Computed values

Compound  Space group  Theory  Result
NbTaC2  P-6m2, No. 187  GGA-PBEsol  cell volume V 136.1 Å³; number of formula units Z 3; volume per atom 11.34 Å³
Ni6BSn2  Fm-3m, No. 225  r²SCAN  cell volume V 430.4 Å³; number of atoms in the cell 36
AgAu4Sr  F-43m, No. 216  revTPSS  cell volume V (Z = 4) 481.8 Å³
Sc3Si5  P-62m, No. 189  MACE-MPA-0 (machine-learned potential)  cell volume V 134.1 Å³; number of formula units Z 1
B2NP  P3m1, No. 156  DFT-LDA  cell volume V (Z = 1) 34.04 Å³
ZrSnBa2O6  P4/mmm, No. 123  SevenNet-0 (machine-learned potential)  cell volume V 150.5 Å³; number of atoms in the cell 10
In8Ni6Mg  R-3, No. 148  r²SCAN  cell volume V (hexagonal axes, Z = 3) 784.4 Å³; volume per atom 17.43 Å³
β-cobalt pyroarsenate  C2/m, No. 12  r2SCAN+rVV10  cell volume V (22 atoms) 259.2 Å³
NbRb2O3F  I4mm, No. 107  GGA-PBEsol  cell volume V 228.9 Å³; number of atoms in the cell 14
KCaCO3F  P-6m2  r²SCAN  cell volume V (7 atoms) 99.58 Å³
alpha-copper pyrovanadate  -  r2SCAN+U  cell volume V 1130 Å³; number of formula units Z 8; volume per atom 12.84 Å³
Ge2N2O  Cmc2_1, No. 36  r²SCAN  cell volume V (20 atoms) 277.0 Å³